Computed values

When CaNi₂O₄ (Pbcm, orthorhombic) is calculated with harmonic phonons (r²SCAN, with PBEsol+U's Born charges), the vibrational entropy at 298 K by r2SCAN is 117.6 J/(mol K), the harmonic heat capacity at 298 K by r2SCAN is 132.3 J/(mol K), the highest phonon at Γ without the LO shift by r2SCAN is 652 cm⁻¹, the most imaginary phonon (negative, or 0 if there is none) by r2SCAN is 0 cm⁻¹, the lowest optical phonon at Γ (negative if imaginary) by r2SCAN is 100 cm⁻¹ and the mean phonon frequency by r2SCAN is 371 cm⁻¹.
When ZnTi₃N₂ (P6₃/mmc, hexagonal) is calculated with r²SCAN, harmonic, the vibrational entropy at 298 K by r2SCAN is 119.4 J/(mol K), the highest phonon at Γ without the LO shift by r2SCAN is 591 cm⁻¹, the most imaginary phonon (negative, or 0 if there is none) by r2SCAN is 0 cm⁻¹, the lowest optical phonon at Γ (negative if imaginary) by r2SCAN is 67 cm⁻¹, the mean phonon frequency by r2SCAN is 338 cm⁻¹ and the zero-point energy by r2SCAN is 62.9 meV per atom.
When Sc₄Zn₃In (R3̄m, rhombohedral) is calculated with r²SCAN, harmonic, the vibrational entropy at 298 K by r2SCAN is 286.4 J/(mol K), the highest phonon at Γ without the LO shift by r2SCAN is 223 cm⁻¹, the most imaginary phonon (negative, or 0 if there is none) by r2SCAN is 0 cm⁻¹, the lowest optical phonon at Γ (negative if imaginary) by r2SCAN is 90 cm⁻¹, the mean phonon frequency by r2SCAN is 152 cm⁻¹ and the zero-point energy by r2SCAN is 28.2 meV per atom.
When BiMg₂O₄ (Fd3̄m, cubic) is calculated with r²SCAN, harmonic, the vibrational entropy at 298 K by r2SCAN is 137.9 J/(mol K), the highest phonon at Γ without the LO shift by r2SCAN is 625 cm⁻¹, the most imaginary phonon (negative, or 0 if there is none) by r2SCAN is 0 cm⁻¹, the lowest optical phonon at Γ (negative if imaginary) by r2SCAN is 97 cm⁻¹, the mean phonon frequency by r2SCAN is 327 cm⁻¹ and the zero-point energy by r2SCAN is 60.9 meV per atom.
We ran r²SCAN, harmonic on BaS₈ (P2/c, monoclinic) and found that its vibrational entropy at 298 K by r2SCAN is 309.6 J/(mol K), its highest phonon at Γ without the LO shift by r2SCAN is 470 cm⁻¹, its most imaginary phonon (negative, or 0 if there is none) by r2SCAN is 0 cm⁻¹, its lowest optical phonon at Γ (negative if imaginary) by r2SCAN is 33 cm⁻¹, its mean phonon frequency by r2SCAN is 209 cm⁻¹ and its zero-point energy by r2SCAN is 38.8 meV per atom.
We ran harmonic phonons (r²SCAN, with PBEsol+U's Born charges) on CuSeO₄ (Pnma, orthorhombic) and found that its vibrational entropy at 298 K by r2SCAN is 121.8 J/(mol K), its harmonic heat capacity at 298 K by r2SCAN is 110.4 J/(mol K), its highest phonon at Γ without the LO shift by r2SCAN is 898 cm⁻¹, its most imaginary phonon (negative, or 0 if there is none) by r2SCAN is 0 cm⁻¹, its lowest optical phonon at Γ (negative if imaginary) by r2SCAN is 63 cm⁻¹ and its mean phonon frequency by r2SCAN is 387 cm⁻¹.
When Sc₃GeSe₂ (Immm, orthorhombic) is calculated with r²SCAN, harmonic, the vibrational entropy at 298 K by r2SCAN is 187.8 J/(mol K), the highest phonon at Γ without the LO shift by r2SCAN is 256 cm⁻¹, the most imaginary phonon (negative, or 0 if there is none) by r2SCAN is 0 cm⁻¹, the lowest optical phonon at Γ (negative if imaginary) by r2SCAN is 112 cm⁻¹, the mean phonon frequency by r2SCAN is 176 cm⁻¹ and the zero-point energy by r2SCAN is 32.7 meV per atom.
When Ga2Te3 (Cc) is calculated with r²SCAN, harmonic, the vibrational entropy at 298 K by r2SCAN is 212.5 J/(mol K), the highest phonon at Γ without the LO shift by r2SCAN is 233 cm⁻¹, the most imaginary phonon (negative, or 0 if there is none) by r2SCAN is 0 cm⁻¹, the lowest optical phonon at Γ (negative if imaginary) by r2SCAN is 41 cm⁻¹, the mean phonon frequency by r2SCAN is 125 cm⁻¹ and the zero-point energy by r2SCAN is 23.2 meV per atom. Experiment gives Ga2Te3 (cubic, F-43m) a standard entropy of 213.4 J/(mol K) (298 K).
When ZnTi4N3 (P63/mmc) is calculated with r²SCAN, harmonic, the vibrational entropy at 298 K by r2SCAN is 148.8 J/(mol K), the highest phonon at Γ without the LO shift by r2SCAN is 594 cm⁻¹, the most imaginary phonon (negative, or 0 if there is none) by r2SCAN is 0 cm⁻¹, the lowest optical phonon at Γ (negative if imaginary) by r2SCAN is 54 cm⁻¹, the mean phonon frequency by r2SCAN is 356 cm⁻¹ and the zero-point energy by r2SCAN is 66.2 meV per atom.
We ran r²SCAN, harmonic on NiGe₂ (Cmce, orthorhombic) and found that its vibrational entropy at 298 K by r2SCAN is 101.1 J/(mol K), its highest phonon at Γ without the LO shift by r2SCAN is 260 cm⁻¹, its most imaginary phonon (negative, or 0 if there is none) by r2SCAN is 0 cm⁻¹, its lowest optical phonon at Γ (negative if imaginary) by r2SCAN is 91 cm⁻¹, its mean phonon frequency by r2SCAN is 160 cm⁻¹ and its zero-point energy by r2SCAN is 29.7 meV per atom.
We ran r²SCAN, harmonic on double perovskite Sr₂MgOsO₆ and found that its vibrational entropy at 298 K by r2SCAN is 224 J/(mol K), its highest phonon at Γ without the LO shift by r2SCAN is 818 cm⁻¹, its most imaginary phonon (negative, or 0 if there is none) by r2SCAN is 0 cm⁻¹, its lowest optical phonon at Γ (negative if imaginary) by r2SCAN is 32 cm⁻¹, its mean phonon frequency by r2SCAN is 322 cm⁻¹ and its zero-point energy by r2SCAN is 59.8 meV per atom.
When velikite (Cu₂HgSnS₄) is calculated with r²SCAN, harmonic, the vibrational entropy at 298 K by r2SCAN is 284.8 J/(mol K), the highest phonon at Γ without the LO shift by r2SCAN is 343 cm⁻¹, the most imaginary phonon (negative, or 0 if there is none) by r2SCAN is 0 cm⁻¹, the lowest optical phonon at Γ (negative if imaginary) by r2SCAN is 45 cm⁻¹, the mean phonon frequency by r2SCAN is 178 cm⁻¹ and the zero-point energy by r2SCAN is 33.1 meV per atom.
We ran r²SCAN, harmonic on TaNiGa (Pnma) and found that its vibrational entropy at 298 K by r2SCAN is 94.2 J/(mol K), its highest phonon at Γ without the LO shift by r2SCAN is 301 cm⁻¹, its most imaginary phonon (negative, or 0 if there is none) by r2SCAN is 0 cm⁻¹, its lowest optical phonon at Γ (negative if imaginary) by r2SCAN is 74 cm⁻¹, its mean phonon frequency by r2SCAN is 185 cm⁻¹ and its zero-point energy by r2SCAN is 34.3 meV per atom.
We ran r²SCAN, harmonic on pyrite-type RuO₂ and found that its vibrational entropy at 298 K by r2SCAN is 41.1 J/(mol K), its highest phonon at Γ without the LO shift by r2SCAN is 620 cm⁻¹, its most imaginary phonon (negative, or 0 if there is none) by r2SCAN is 0 cm⁻¹, its lowest optical phonon at Γ (negative if imaginary) by r2SCAN is 212 cm⁻¹, its mean phonon frequency by r2SCAN is 424 cm⁻¹ and its zero-point energy by r2SCAN is 78.9 meV per atom. In the lab, RuO2 (rutile, P42/mnm) shows a highest zone-centre phonon of 716 cm⁻¹ (single crystal, B2g, highest of Raman-active modes only, Raman scattering).
We ran r²SCAN, harmonic on ThCu₂As₂ (Pnma, orthorhombic) and found that its vibrational entropy at 298 K by r2SCAN is 186.5 J/(mol K), its highest phonon at Γ without the LO shift by r2SCAN is 243 cm⁻¹, its most imaginary phonon (negative, or 0 if there is none) by r2SCAN is 0 cm⁻¹, its lowest optical phonon at Γ (negative if imaginary) by r2SCAN is 30 cm⁻¹, its mean phonon frequency by r2SCAN is 144 cm⁻¹ and its zero-point energy by r2SCAN is 26.8 meV per atom.
We ran r²SCAN, harmonic on Ba₂PtAu (Amm2, orthorhombic) and found that its vibrational entropy at 298 K by r2SCAN is 220.4 J/(mol K), its highest phonon at Γ without the LO shift by r2SCAN is 106 cm⁻¹, its most imaginary phonon (negative, or 0 if there is none) by r2SCAN is 0 cm⁻¹, its lowest optical phonon at Γ (negative if imaginary) by r2SCAN is 46 cm⁻¹, its mean phonon frequency by r2SCAN is 66 cm⁻¹ and its zero-point energy by r2SCAN is 12.4 meV per atom.